[DFT-r2SCAN] CdIrTeO6 [P-31c]: energy above hull (E_hull) = 37 meV per atom, energy of cohesion = 4.13 eV atom⁻¹, D_calc = 7.75 g/cm^3, formation energy per atom including spin-orbit coupling = -1.076 eV atom⁻¹
[r²SCAN+rVV10] monoclinic Na₂CdIrCl₈ [#10]: Cd 4d electron count per atom (filled states) = 10, centre of gravity of the occupied Cd 4d states with respect to the top of the valence band = -7.21 eV, Ir 5d electron count per atom (filled states) = 7.1, centre of gravity of the occupied Ir 5d states with respect to the top of the valence band = -3.18 eV, Cl 3p electron count per atom (filled states) = 5.5, centre of gravity of the occupied Cl 3p states with respect to the top of the valence band = -2.35 eV
[DFT-r2SCAN] orthorhombic La₄AgSnO [#63]: V/N = 29.0 A^3/atom
[DFT-r2SCAN] triclinic PdGaF₆ [#2], temperature: 600 K: lattice contribution to the thermal conductivity along a within one grain of size 100 nm = 3.8 W m-1 K-1, single-grain lattice thermal conductivity κl (b axis, 100 nm grain) = 3.2 W m-1 K-1, phonon thermal conductivity in the c direction inside one 100 nm grain = 4.7 W m-1 K-1
[DFT-r2SCAN] rhombohedral Sc₂Co₃Pt [#166]: rigidity modulus = 69.0 GPa, modulus of elasticity = 180 GPa, Poisson's coefficient ν = 0.30, D_calc = 8.69 g/cm^3, hydrostatic bulk modulus = 150 GPa, AU = 0.30
[DFT-r2SCAN] rhombohedral Mg₂RhIrO₆ [#146]: D(EF) = 0.29 per eV per atom
[DFT-PBEsol] TaMo3 [Immm], +3% shear strain between [010] and [001] (remark: without LO-TO splitting): highest-frequency Γ mode without LO–TO splitting = 265 cm⁻¹
[r²SCAN+U] monoclinic Ca₁₅NiIr₄O₂₄ [#3]: Ca 3d projected DOS at the Fermi level (states/eV per Ca atom) = 0.011, Ni 3d projected DOS at the Fermi level (states/eV per Ni atom) = 0.009, Ir 5d projected DOS at the Fermi level (states/eV per Ir atom) = 0.59, O 2p projected DOS at the Fermi level (states/eV per O atom) = 0.065
[r²SCAN+rVV10] rhombohedral Sr₂IrSi [#160]: resistivity–mean free path product along the worst axis = 47.5 ×10⁻¹⁶ Ω m²
[DFT-r2SCAN] CrFeGe [P-3m1]: net magnetic moment μ = 0.34 μ_B/atom
[DFT-r2SCAN] tetragonal TlInF₃ [#139]: energy above hull (E_hull) = 0.0 meV per atom, energy of cohesion = 3.74 eV atom⁻¹, D_calc = 6.72 g/cm^3, formation energy per atom including spin-orbit coupling = -2.275 eV atom⁻¹
[r²SCAN+U] rhombohedral Mg₂UMoO₆ [#146]: O 2p electron count per atom (filled states) = 5.0, centre of gravity of the occupied O 2p states with respect to the top of the valence band = -3.49 eV